Computed values

## Cmc2₁ WP₂(021) on top of Fm3̄m TiN(100), coincidence cell 2
r²SCAN+rVV10 results
ideal work of separation: 1.69 J/m²
shortest film–substrate distance: 2.52 Å
ΔΦ (WP₂ relative to TiN): 2.41 eV

## P4/mbm YB₄(100) on top of Cmcm ZrSi(001)
r²SCAN+rVV10 results
ideal work of separation: 2.48 J/m²
shortest film–substrate distance: 1.99 Å
ΔΦ (YB₄ relative to ZrSi): 0.14 eV

## Fm3̄m CaSe(100) on top of I4/m Ba₂CaWO₆(001)
r²SCAN+rVV10 results
ideal work of separation: 1.17 J/m²
shortest film–substrate distance: 2.26 Å
interface dipole Δ: 2.04 eV

## Fd3̄m Pd₁₃Te₃(111) on top of Im3̄m W(111)
r²SCAN+rVV10 results
ideal work of separation: 5.14 J/m²
shortest film–substrate distance: 2.66 Å
ΔΦ (Pd₁₃Te₃ relative to W): 0.407 eV

## Pnma Co₂Si(101) on top of I4₁/amd Mg₂NF(101)
r²SCAN+rVV10 results
remark: this method failed a lab check: work of separation
ideal work of separation: 1.48 J/m²

## P6₃mc ZnO(101̄0) on top of C2/c LaNbO₄(110), coincidence cell 2
r²SCAN+rVV10 results
ideal work of separation: 1.30 J/m²
shortest film–substrate distance: 1.96 Å
interface dipole Δ: 1.75 eV

## I-42d ZnSnP2(101) on I-42d ZnSnAs2(101), fit 3
r²SCAN+rVV10 results
work of separation W_sep: 1.71 J/m²
shortest cross-interface distance d_min: 2.37 Å
interface dipole Δ: 0.11 eV

## Cmcm YGe(010) on top of P6₃mc ZnS(101̄0) [4H polytype]
r²SCAN+rVV10 results
remark: this method failed a lab check: work of separation
ideal work of separation: 1.55 J/m²

## Fm3̄m TiN(100) on top of Pm3̄m PbTiO₃(100)
r²SCAN+rVV10 results
remark: this method failed a lab check: work of separation
ideal work of separation: 1.63 J/m²

## P6₃/mmc WS₂(0001) on top of P4₂/nmc ZrO₂(101)
r²SCAN+rVV10 results
ideal work of separation: 0.35 J/m²
shortest film–substrate distance: 2.93 Å
interface dipole Δ: 0.01 eV

## Pnma SrCO3(101) on Pbcn BiVO4(010)
r²SCAN+rVV10 results
ideal work of separation: 0.648 J/m²
shortest film–substrate distance: 2.40 Å
interface dipole Δ: -0.933 eV

## P3̄m1 CaMg₂N₂(0001) on top of P6₃mc InN(0001)A
r²SCAN+rVV10 results
ideal work of separation: 2.34 J/m²
shortest film–substrate distance: 2.11 Å

## Pna2₁ MgGeN₂(010) on top of F4̄3m GaP(110)
r²SCAN+rVV10 results
ideal work of separation: 1.55 J/m²
shortest film–substrate distance: 1.73 Å
interface dipole Δ: -0.83 eV

## film of Ti(0001) on CoSi(110) (FeSi structure)
r²SCAN+rVV10 results
remark: this method failed its lab check
ideal work of separation: 4.20 J/m²
adhesion work (no more than twice the surface energy of the metal): 4.20 J/m²
contact angle: 42 °

## P6₃mc BeO(101̄0) on top of R3̄m KErS₂(101̄4)
r²SCAN+rVV10 results
ideal work of separation: 1.18 J/m²
shortest film–substrate distance: 2.28 Å
interface dipole Δ: 0.795 eV

## Fm3̄m Co(111) on top of P6₂22 TaGe₂(0001)
r²SCAN+rVV10 results
ideal work of separation: 3.61 J/m²
shortest film–substrate distance: 2.31 Å
ΔΦ (Co relative to TaGe₂): 0.684 eV

## Im3̄m Li(110) on top of Pm3̄m LuPd(110)
r²SCAN+rVV10 results
ideal work of separation: 1.65 J/m²
shortest film–substrate distance: 2.81 Å
ΔΦ (Li relative to LuPd): -0.148 eV

## P6̄m2 WC(101̄0) on top of Fm3̄m ScB₁₂(110)
r²SCAN+rVV10 results
ideal work of separation: 4.35 J/m²
shortest film–substrate distance: 1.58 Å
ΔΦ (WC relative to ScB₁₂): 0.57 eV

## Pnma MoO3(100) on Fd-3m ZnAl2S4(111)
r²SCAN+rVV10 results
ideal work of separation: 0.60 J/m²
shortest film–substrate distance: 1.82 Å
interface dipole Δ: 0.56 eV

## Fm3̄m Na₂O(111) on top of Fm3̄m LiH(100)
r²SCAN+rVV10 results
ideal work of separation: 0.360 J/m²
shortest film–substrate distance: 1.96 Å
interface dipole Δ: -2.05 eV

## F4̄3m BN(110) on top of Fd3̄m La₂Zr₂O₇(110)
r²SCAN+rVV10 results
ideal work of separation: 1.03 J/m²
shortest film–substrate distance: 1.46 Å
interface dipole Δ: 1.90 eV

## P6₃/mmc AgCoO₂(101̄0) on top of F4̄3m BeTe(110)
r²SCAN+rVV10 results
ideal work of separation: 0.95 J/m²
shortest film–substrate distance: 1.57 Å
interface dipole Δ: -0.26 eV

## film of W(110) on ZnO(101̄0) (wurtzite structure)
r²SCAN+rVV10 results
remark: this method failed a lab check: a work of adhesion's change between two substrates
ideal work of separation: 2.36 J/m²
adhesion work (no more than twice the surface energy of the metal): 2.36 J/m²
contact angle: 113 °

## Fm3̄m PbS(110) on top of P3₁21 B₂O₃(011̄1)
r²SCAN+rVV10 results
ideal work of separation: 0.324 J/m²
shortest film–substrate distance: 2.08 Å
interface dipole Δ: -0.583 eV